Computed values

SrNiRuGe2 [I-4m2], under biaxial strain of -1.6% in the (100) plane / r²SCAN-L / average volume per atom: 18 Å³ per atom
ScBiS3 [R3c], -2% biaxial strain in the (0001) plane / HSE06 / average volume per atom: 23 Å³ per atom
In2PS [P-6m2] / r²SCAN / average volume per atom: 22 Å³ per atom
ScFe12 [I4/mmm] / r²SCAN / average volume per atom: 13 Å³ per atom